First-principles data

r²SCAN run on RuB (ruthenium monoboride) (P6_3/mmc) finished: min. optical phonon freq. at Γ (imag. as negative) = 148.6 cm^-1, directionally averaged linear coefficient of thermal expansion (CTE) at 300 K = 5.863 ×10⁻⁶ K⁻¹, CTE perpendicular to c at 300 K = 6.209 ×10⁻⁶ K⁻¹, αc at 300 K = 5.170 ×10⁻⁶ K⁻¹, Grüneisen parameter at 300 K = 1.787, isobaric heat capacity at 300 K = 38.72 J/(mol K)
r²SCAN run on Zr2NS (P6_3/mmc) finished: energy above the hull (EAH) = 83 meV per atom, cohesive energy = 6.60 eV per atom, total DOS at the Fermi energy = 0.38 per eV per atom, bare Sommerfeld coefficient = 3.56 mJ/(mol K²), mass per unit volume = 6.33 g/cm^3
r²SCAN run on calcite LuBO3 (R-3c) finished: molar heat capacity at constant volume at 50 K = 15.0 J/(mol K), molar heat capacity at constant volume at 100 K = 36.0 J/(mol K), molar heat capacity at constant volume at 200 K = 64.0 J/(mol K), molar heat capacity at constant volume at 298 K = 81.0 J/(mol K), molar heat capacity at constant volume at 600 K = 106.5 J/(mol K), molar heat capacity at constant volume at 1000 K = 117.0 J/(mol K)
r²SCAN run on HfAg3 (P4/nmm) finished: energy above the hull (EAH) = 36 meV per atom, cohesive energy = 3.76 eV per atom, total DOS at the Fermi energy = 0.39 per eV per atom, bare Sommerfeld coefficient = 3.64 mJ/(mol K²), mass per unit volume = 11.23 g/cm^3, SOC-corrected formation energy = -0.019 eV per atom
r²SCAN run on Y2RuPt3Al4 (P-4m2) finished: energy above the hull (EAH) = 53 meV per atom, cohesive energy = 5.69 eV per atom, total DOS at the Fermi energy = 0.49 per eV per atom, bare Sommerfeld coefficient = 11.5 mJ/(mol K²), mass per unit volume = 8.89 g/cm^3, SOC-corrected formation energy = -1.087 eV per atom
r²SCAN+rVV10 run on SnI2O6F2 (P2_1) finished: molar heat capacity at constant volume at 50 K = 43 J/(mol K), molar heat capacity at constant volume at 100 K = 102 J/(mol K), molar heat capacity at constant volume at 200 K = 175 J/(mol K), molar heat capacity at constant volume at 298 K = 212 J/(mol K), molar heat capacity at constant volume at 600 K = 254 J/(mol K), molar heat capacity at constant volume at 1000 K = 266 J/(mol K)
r²SCAN run on BaMoFeP2 (I-4m2) finished: energy above the hull (EAH) = 7 meV per atom, cohesive energy = 4.62 eV per atom, total DOS at the Fermi energy = 0.37 per eV per atom, bare Sommerfeld coefficient = 4.35 mJ/(mol K²), mass per unit volume = 5.81 g/cm^3
PBEsol+DMFT run on Co3Si (Pmmn) finished: electronic specific heat coefficient = 35.044 mJ/(mol K²)